2H-NiO₃Sr(101̄2) slab, outermost layer 2 O, subsurface SrO, from the bulk band edges
functional: hybrid DFT (HSE06)
surface ionization energy: 7.44 eV

monoclinic AgCrCuF₆(111̄) slab in C2/c, outermost layer a half-occupied layer of Ag, subsurface F and Cu, from the bulk band edges
functional: hybrid DFT (HSE06)
surface ionization energy: 6.60 eV